InScO3 (R-3c)
functional: PBEsol
volume of the unit cell (hexagonal axes, Z = 6): 367.7 Å³
volume per atom: 12.26 Å³

Pt2Co2GeSi3 (Pm)
functional: PBEsol
volume of the unit cell: 107.2 Å³
number of atoms in the cell: 8
volume per atom: 13.40 Å³